## Ga2IrO5 (P2/m)
r2SCAN results
ρ_calc: 7.87 g cm⁻³
E_compound − E_competing phases: 55 meV/atom
energy of cohesion: 4.98 eV atom⁻¹
N(EF): 0.10 per eV per atom

## YTa3O6 (P6_3/mcm)
r2SCAN results
ρ_calc: 9.53 g cm⁻³
E_compound − E_competing phases: 45 meV/atom
energy of cohesion: 7.47 eV atom⁻¹